Cl6 K1 Nb1 Rb1 in P3̄1c, No. 163 by hybrid DFT (HSE06) => magnitude of the largest Nb magnetic moment within atomic spheres 0.65 μB